Simulation summary

Task: estimate the DFT-HSE06 result for O vacancy in CaBi2Ta2O9 in Cmc21 (site 4a at 0 0.33 0.43) (remark: further charges may be stable).
Answer: ε(2+/+) − Ev 3.73 eV, Ec − ε(2+/+) 0.52 eV, ε(+/0) − Ev 4.04 eV and Ec − ε(+/0) 0.22 eV

Task: estimate the DFT-r2SCAN result for DyNdLi₂O₂Se₂ in P4mm (remark: 4f levels left out).
Answer: convex hull distance ΔE_hull 14 meV/atom and ρ_calc 6.04 g cm⁻³

Q: What does HSE06+SOC give for electrons in Sr2TiO4 in P21/c?
A: The Seebeck coefficient (1e+18 cm⁻³ doping, 300 K) is -460 uV/K, the Seebeck coefficient (1e+19 cm⁻³ doping, 300 K) is -267 uV/K, the Seebeck coefficient (1e+20 cm⁻³ doping, 300 K) is -92 uV/K and the Seebeck coefficient (1e+21 cm⁻³ doping, 300 K) is -41 uV/K.

Q: What does DFT-r2SCAN give for SnGe in P-6m2 (-3% uniaxial strain along [0001])?
A: The density of electronic states g(E) within roughly 0.2 eV on either side of the Fermi level is 0.040 states/eV per atom, the strain-induced change in total energy is 10.52 meV/atom and the longitudinal stress in uniaxial tension (+) or compression (−) is -3.825 GPa.

Task: estimate the DFT-r2SCAN result for the neutral strontium vacancy (V_Sr) in Sn₂Cu₂Sr in C2/m (Sr-rich regime).
Answer: ΔEf without atomic relaxation 3.46 eV and change in total magnetic moment 0.0 μ_B

Task: estimate the DFT-r2SCAN result for LaRu2Ge2 in I4/mmm.
Answer: bulk modulus K 124 GPa

Task: estimate the rVV10 result for F in I4/m.
Answer: lowest zone-centre optic mode frequency (negative when imaginary) -65.96 cm^-1

Q: What does DFT-r2SCAN give for In2Al2P3As in Cmm2?
A: The highest zone-center phonon frequency of the computed cell is 405.8 cm^-1.

Q: What does DFT-r2SCAN give for Co₂CaAsP in I4mm?
A: The Im ε_inter at ħω = 0.5 eV is 29, the Im ε_inter at ħω = 0.75 eV is 20, the Im ε_inter at ħω = 1 eV is 17, the Im ε_inter at ħω = 1.25 eV is 19, the Im ε_inter at ħω = 1.5 eV is 16 and the Im ε_inter at ħω = 2 eV is 15.

Task: estimate the DFT-r2SCAN result for Ag2PbBr4 in C2/m (-0.75% biaxial strain in the (010) plane) (remark: doubtful: it relaxed to a cell whose proportions differ from the given one's by over 8%; without LO-TO splitting).
Answer: maximum zone-center phonon frequency (no LO-TO splitting) 153 cm^-1

Task: estimate the r2SCAN with HSE06 band edges result for a phosphorus-for-selenium substitution (P_Se) in ullmannite-type IrBiSe (Δμ at the growth limit of lowest defect ΔHf).
Answer: formation energy with the Fermi level at midgap 0.83 eV

Task: estimate the G0W0+BSE result for C6H8Al2O4 in P-1.
Answer: electron–hole binding energy of the lowest direct excitonic state 1.398 eV, energy of the first bright exciton 4.411 eV and index of refraction at 589 nm (excitons included) 1.777

Task: estimate the DFT-r2SCAN result for SnScCuSe₃ in Cmcm.
Answer: valence-band separation Ev1 − Ev2 0.00 eV

Task: estimate the DFT-HSE06 result for manganoblödite (Na₂Mn(SO₄)₂·4H₂O).
Answer: calculated bandgap energy 5.61 eV

Q: What does r2SCAN+rVV10 give for C₁₀H₁₅NO₃ in P2₁?
A: The convex hull distance ΔE_hull is 148 meV/atom, the cohesive energy of the solid is 4.63 eV atom⁻¹ and the ρ_calc is 1.49 g cm⁻³.

Task: estimate the r2SCAN, of the electrons alone, at long wavelengths result for Ti₂YLaO₅S₂ in I4mm.
Answer: Δn 0.003 and refractive index (RI) 2.490

Q: What does DFT-r2SCAN give for Hf₇Ca₂O₁₆ in R3̄ (temp. 300 K)?
A: The κL is 4.6 W m-1 K-1, the isotopically pure κph is 4.6 W m-1 K-1, the κL at 100 nm grain size is 3.2 W m-1 K-1, the phonon thermal diffusivity Dph is 1.7 mm²/s, the CV/V is 2.63 MJ/(m³ K) and the heat-capacity-weighted anharmonic phonon linewidth as a percentage of frequency is 2.7.

Task: estimate the DFT-PBEsol result for ordered Na₀.₅Rb₀.₅BiTe₂ in C2.
Answer: E_form -0.45 eV atom⁻¹

Task: estimate the DFT-r2SCAN result for the (001) surface of Ca2InRhO6 in P21/c (ending in O over O, InRh, O, O and O, from the bulk band edges).
Answer: conduction band minimum below the vacuum level 5.48 eV

Task: estimate the DFT-r2SCAN result for Cu4Zn2Ge in Cmmm.
Answer: volume per atom 13.4 Å³/atom

Q: What does DFT-r2SCAN give for Pd4Cu in I4/mmm?
A: The ρλ figure of merit along the worst transport axis is 9.88 ×10⁻¹⁶ Ω m² and the spin polarization P of the electric current is 16 %.

Q: What does r2SCAN+U give for WCrO₄ in P2₁/c?
A: The E_form is -2.23 eV atom⁻¹.

Q: What does MACE-MPA-0 (machine-learned potential) give for Al₆GaP₇ in R3m (remark: without LO-TO splitting)?
A: The maximum zone-center phonon frequency (no LO-TO splitting) is 449 cm^-1.

Q: What does DFT-r2SCAN give for Zr₄HfO in C2/c?
A: The elastic stiffness C44 is 70.6 GPa, the elastic stiffness C55 is 68.8 GPa, the elastic stiffness C66 is 49.2 GPa, the elastic stiffness C15 is -2.0 GPa, the elastic stiffness C25 is 5.3 GPa and the elastic stiffness C35 is -9.4 GPa.